Q: What does r²SCAN+rVV10 give for AuCs₅O₂Po (P4/mmm)?
A: The avg. Bader charge (Cs) is 0.76 e, the avg. Bader charge (Au) is 0.06 e, the avg. Bader charge (Po) is -1.39 e and the avg. Bader charge (O) is -1.23 e.

Q: What does r2SCAN give for Au₂CaS₂ (I4₁/amd)?
A: The average Bader volume per Ca atom is 14.1 Å³, the average Bader volume per Au atom is 24.1 Å³ and the average Bader volume per S atom is 24.7 Å³.

Q: What does r²SCAN+U give for Bi2NiSbO8 (Cmmm)?
A: The logarithmic derivative of the magnetic moment with respect to volume is 0.01 and the incompressibility K is 161 GPa.

Task: estimate the r2SCAN result for Ag₄La₅Mg₄ (I4/m).
Answer: avg. Bader charge (La) 1.04 e, avg. Bader charge (Mg) 0.98 e and avg. Bader charge (Ag) -2.28 e

Task: estimate the r²SCAN+U result for rhombohedral lanthanum nickel manganese oxide.
Answer: percent change in lattice parameter a per 1% change in volume 0.33 and percent c-axis strain at 1% volumetric strain 0.34

Q: What does r²SCAN+rVV10 give for CuP₂Rb₅ (P6₃/mmc)?
A: The average volume per atom is 34.4 Å³/atom.

Task: estimate the r2SCAN result for CuPdScSn (F4̄3m) (remark: metallic, and in good metals electrons carry most of the heat).
Answer: κe at 300 K (Wiedemann–Franz, PBEsol) 22 W/(m K), bulk/shear modulus ratio 3.93, longitudinal sound velocity 4.51 km/s, vt 1.96 km/s, vm 2.22 km/s, Debye temperature θD 257 K and κL,min 0.71 W/(m K)

Q: What does r2SCAN give for AlRu₃Sc₄ (P4/mmm)?
A: The average Bader volume per Sc atom is 10.5 Å³, the average Bader volume per Ru atom is 24.5 Å³ and the average Bader volume per Al atom is 20.8 Å³.